DFT results

compound & symmetry & functional & net moment [μB/formula unit] \\
\hline
Mg3Si2O5(OH)4 & P63cm & r2SCAN+rVV10 & 0.00 \\
monoclinic CuAg2NaF6 & P2_1/c & r2SCAN+U & 2.0 \\
cubic GaPtBa & P2_13 & DFT-r2SCAN & 0.00 \\
orthorhombic SnRb2O2 & P2_12_12_1 & HSE06+D3 & 0.00 \\
LiMnVO4 & Cmcm & r2SCAN+rVV10 & 0.00 \\
SrIrO4 & C2/c & DFT-r2SCAN & 0.00 \\
rhombohedral MoKO2 & R-3m & r2SCAN+U & 0.00 \\
ZrSnSi & P4/nmm & DFT-r2SCAN & 0.00 \\